According to DFT (r2SCAN), Y2TaPt3Si4 in P-4m2 has an unscreened free-carrier plasma energy ħω_p of 3.22 eV, a lowest bare plasma energy over all polarisations of 1.53 eV, a position of the lowest plasmon resonance of 18.10 eV, a total solar absorptance of an opaque surface of 47 %, a visible transmittance T_vis at a film thickness of 10 nm of 26 % and a width of the photon-energy range with hyperbolic dispersion of 0.08 eV.

According to DFT (r2SCAN), LaRhSn in P-62m has an unscreened free-carrier plasma energy ħω_p of 2.79 eV, a lowest bare plasma energy over all polarisations of 2.64 eV, a position of the lowest plasmon resonance of 13.26 eV, a total solar absorptance of an opaque surface of 49 %, a visible transmittance T_vis at a film thickness of 10 nm of 21 % and a width of the photon-energy range with hyperbolic dispersion of 0.00 eV.

At the DFT (r2SCAN) level, La3Pd2Cu3 in Cmcm shows an unscreened free-carrier plasma energy ħω_p of 2.81 eV, a lowest bare plasma energy over all polarisations of 2.32 eV, a position of the lowest plasmon resonance of 10.54 eV, a plasmonic FOM (−Re ε/Im ε) at 633 nm of 0.43, a total solar absorptance of an opaque surface of 42 % and a visible transmittance T_vis at a film thickness of 10 nm of 39 %.

At the DFT (r2SCAN) level, Ca2MgPtAl3Ge2 in Amm2 shows an unscreened free-carrier plasma energy ħω_p of 3.65 eV, a lowest bare plasma energy over all polarisations of 3.46 eV, a position of the lowest plasmon resonance of 14.88 eV, a total solar absorptance of an opaque surface of 49 %, a visible transmittance T_vis at a film thickness of 10 nm of 20 % and a width of the photon-energy range with hyperbolic dispersion of 0.00 eV.